Calculated properties

[DFT (r2SCAN)] FePtPd2Ni4 [P4mm] (remark: another spin order may be lower): total spin moment = 7.19 μB per formula unit
[hybrid DFT (HSE06)] monoclinic SiTe2O8 [P2, #3]: total spin moment = 0.00 μB per formula unit